r2SCAN+rVV10 run on UOBr₄ (space group I4/m, No. 87) finished: bulk over shear modulus = 1.78, longitudinal sound speed = 2.65 km/s, transverse sound speed = 1.50 km/s, mean sound speed = 1.67 km/s, Debye temperature = 160 K, minimum lattice thermal conductivity = 0.32 W/(m K)
r2SCAN+rVV10 run on BaRbSb (space group P6₃/mmc, No. 194) finished: bulk over shear modulus = 1.54, longitudinal sound speed = 3.11 km/s, transverse sound speed = 1.84 km/s, mean sound speed = 2.03 km/s, Debye temperature = 178 K, minimum lattice thermal conductivity = 0.32 W/(m K)
DFT (r2SCAN) run on CuNaSe (space group P4/nmm, No. 129) finished: bulk over shear modulus = 1.98, longitudinal sound speed = 3.97 km/s, transverse sound speed = 2.18 km/s, mean sound speed = 2.43 km/s, Debye temperature = 273 K, minimum lattice thermal conductivity = 0.66 W/(m K)
DFT (r2SCAN) run on Ga₄PtRhSr₂ (space group Amm2, No. 38) (remark: metallic, and in good metals electrons carry most of the heat) finished: bulk over shear modulus = 2.22, longitudinal sound speed = 3.72 km/s, transverse sound speed = 1.97 km/s, mean sound speed = 2.20 km/s, Debye temperature = 236 K, minimum lattice thermal conductivity = 0.55 W/(m K)
DFT (r2SCAN) run on Pd₆ZrSi₄ (space group P-6m2, No. 187) (remark: metallic, and in good metals electrons carry most of the heat) finished: bulk over shear modulus = 2.98, longitudinal sound speed = 5.61 km/s, transverse sound speed = 2.70 km/s, mean sound speed = 3.03 km/s, Debye temperature = 367 K, minimum lattice thermal conductivity = 1.0 W/(m K)
DFT (r2SCAN) run on dolomite (CaMgC₂O₆) finished: bulk over shear modulus = 2.08, longitudinal sound speed = 7.52 km/s, transverse sound speed = 4.07 km/s, mean sound speed = 4.54 km/s, Debye temperature = 615 K, minimum lattice thermal conductivity = 1.8 W/(m K) [measured: longitudinal speed of sound 7.372 km/s (trigonal, 298 K, Hill average from measured single-crystal stiffnesses, ultrasonic pulse), transverse speed of sound 3.96 km/s (dolomite), Debye temperature 602.5 K (single crystal, 298 K, from elastic constants, Hill average from single-crystal elastic constants, ultrasonic pulse)]
DFT (r2SCAN) run on Ni₆AsTe₂ (space group I4mm, No. 107) (remark: metallic, and in good metals electrons carry most of the heat) finished: bulk over shear modulus = 3.09, longitudinal sound speed = 4.30 km/s, transverse sound speed = 2.05 km/s, mean sound speed = 2.30 km/s, Debye temperature = 281 K, minimum lattice thermal conductivity = 0.78 W/(m K)
DFT (r2SCAN) run on Ga₂Co₃Mn (space group P-3m1, No. 164) (remark: metallic, and in good metals electrons carry most of the heat) finished: bulk over shear modulus = 2.08, longitudinal sound speed = 5.71 km/s, transverse sound speed = 3.09 km/s, mean sound speed = 3.45 km/s, Debye temperature = 454 K, minimum lattice thermal conductivity = 1.3 W/(m K)
DFT (r2SCAN) run on Cu₁₁NiY (space group C2/m, No. 12) (remark: metallic, and in good metals electrons carry most of the heat) finished: bulk over shear modulus = 2.74, longitudinal sound speed = 5.01 km/s, transverse sound speed = 2.48 km/s, mean sound speed = 2.79 km/s, Debye temperature = 355 K, minimum lattice thermal conductivity = 1.0 W/(m K)
r2SCAN+rVV10 run on MgCaSrAsP (space group Cmc2₁, No. 36) finished: bulk over shear modulus = 1.41, longitudinal sound speed = 5.30 km/s, transverse sound speed = 3.19 km/s, mean sound speed = 3.53 km/s, Debye temperature = 358 K, minimum lattice thermal conductivity = 0.75 W/(m K)
r2SCAN+rVV10 run on chalcopyrite AlLiTe₂ finished: bulk over shear modulus = 2.23, longitudinal sound speed = 3.55 km/s, transverse sound speed = 1.88 km/s, mean sound speed = 2.10 km/s, Debye temperature = 202 K, minimum lattice thermal conductivity = 0.42 W/(m K)
DFT (r2SCAN) run on Mg2Co3P (space group R-3m) (remark: metallic, and in good metals electrons carry most of the heat) finished: bulk over shear modulus = 1.59, longitudinal sound speed = 6.90 km/s, transverse sound speed = 4.03 km/s, mean sound speed = 4.47 km/s, Debye temperature = 573 K, minimum lattice thermal conductivity = 1.5 W/(m K)
r2SCAN+rVV10 run on MgHg3Te4 (space group Pmn21) finished: bulk over shear modulus = 3.32, longitudinal sound speed = 2.91 km/s, transverse sound speed = 1.35 km/s, mean sound speed = 1.52 km/s, Debye temperature = 139 K, minimum lattice thermal conductivity = 0.30 W/(m K)
DFT (r2SCAN) run on Ni₁₂Gd₂As₇ (space group P-6, No. 174) (remark: metallic, and in good metals electrons carry most of the heat) finished: bulk over shear modulus = 2.98, longitudinal sound speed = 5.05 km/s, transverse sound speed = 2.43 km/s, mean sound speed = 2.73 km/s, Debye temperature = 341 K, minimum lattice thermal conductivity = 0.97 W/(m K)
DFT (r2SCAN) run on GaRhCoSc (space group F-43m, No. 216) (remark: metallic, and in good metals electrons carry most of the heat) finished: bulk over shear modulus = 1.95, longitudinal sound speed = 5.47 km/s, transverse sound speed = 3.02 km/s, mean sound speed = 3.36 km/s, Debye temperature = 414 K, minimum lattice thermal conductivity = 1.1 W/(m K)
DFT (r2SCAN) run on Zn₃Ag₂Hf (space group P6/mmm, No. 191) (remark: metallic, and in good metals electrons carry most of the heat) finished: bulk over shear modulus = 2.07, longitudinal sound speed = 4.49 km/s, transverse sound speed = 2.44 km/s, mean sound speed = 2.72 km/s, Debye temperature = 318 K, minimum lattice thermal conductivity = 0.80 W/(m K)
DFT (r2SCAN) run on KClF₆ (space group R-3, No. 148) finished: bulk over shear modulus = 1.89, longitudinal sound speed = 3.50 km/s, transverse sound speed = 1.95 km/s, mean sound speed = 2.17 km/s, Debye temperature = 268 K, minimum lattice thermal conductivity = 0.71 W/(m K)
DFT (r2SCAN) run on InPtGe (space group C2/m, No. 12) (remark: metallic, and in good metals electrons carry most of the heat) finished: bulk over shear modulus = 2.30, longitudinal sound speed = 4.01 km/s, transverse sound speed = 2.10 km/s, mean sound speed = 2.35 km/s, Debye temperature = 262 K, minimum lattice thermal conductivity = 0.64 W/(m K)
DFT (r2SCAN) run on Ba2Au3Sn4As (space group P-4m2) (remark: metallic, and in good metals electrons carry most of the heat) finished: bulk over shear modulus = 2.83, longitudinal sound speed = 3.22 km/s, transverse sound speed = 1.58 km/s, mean sound speed = 1.77 km/s, Debye temperature = 176 K, minimum lattice thermal conductivity = 0.40 W/(m K)
DFT (r2SCAN) run on Ga₄AuAg₃Ca₂ (space group P-4m2, No. 115) (remark: metallic, and in good metals electrons carry most of the heat) finished: bulk over shear modulus = 3.63, longitudinal sound speed = 3.67 km/s, transverse sound speed = 1.65 km/s, mean sound speed = 1.86 km/s, Debye temperature = 202 K, minimum lattice thermal conductivity = 0.52 W/(m K)
DFT (r2SCAN) run on Rh2AgSn2 (space group P4/mbm) (remark: metallic, and in good metals electrons carry most of the heat) finished: bulk over shear modulus = 2.92, longitudinal sound speed = 4.58 km/s, transverse sound speed = 2.22 km/s, mean sound speed = 2.49 km/s, Debye temperature = 285 K, minimum lattice thermal conductivity = 0.74 W/(m K)
r2SCAN+rVV10 run on PtNiSr₂ (space group R3m, No. 160) (remark: metallic, and in good metals electrons carry most of the heat) finished: bulk over shear modulus = 2.32, longitudinal sound speed = 2.94 km/s, transverse sound speed = 1.54 km/s, mean sound speed = 1.72 km/s, Debye temperature = 164 K, minimum lattice thermal conductivity = 0.34 W/(m K)
DFT (r2SCAN) run on Sn₃GaRh₄Sr₂ (space group P-4m2, No. 115) (remark: metallic, and in good metals electrons carry most of the heat) finished: bulk over shear modulus = 3.35, longitudinal sound speed = 4.24 km/s, transverse sound speed = 1.96 km/s, mean sound speed = 2.21 km/s, Debye temperature = 236 K, minimum lattice thermal conductivity = 0.59 W/(m K)
DFT (r2SCAN) run on CaKF₃ (space group Pnma, No. 62) finished: bulk over shear modulus = 2.18, longitudinal sound speed = 5.58 km/s, transverse sound speed = 2.98 km/s, mean sound speed = 3.32 km/s, Debye temperature = 388 K, minimum lattice thermal conductivity = 0.99 W/(m K)